ScGa–InP(110) interface
functional: r²SCAN with HSE06 band edges
remark: this method failed its lab check
electron barrier: 0.06 eV
hole barrier: 1.28 eV

Ti<sub>11</sub>Rh<sub>4</sub>Zn<sub>9</sub> (Cmmm)
functional: DFT (r2SCAN)
resistivity times mean free path along worst axis: 58.3 ×10⁻¹⁶ Ω m²
spin polarisation of current: 0.0 %

Heusler Co2FeGe (Fm-3m)
functional: DFT (r2SCAN)
rms displacement along one axis at 0 K (Co): 0.038 Å
rms displacement along one axis at 0 K (Fe): 0.038 Å
rms displacement along one axis at 0 K (Ge): 0.037 Å

Mg<sub>0.25</sub>Mn<sub>0.75</sub>Se (P6<sub>3</sub>mc), random substitutional alloy
functional: r²SCAN+rVV10
formation energy: -1.03 eV per atom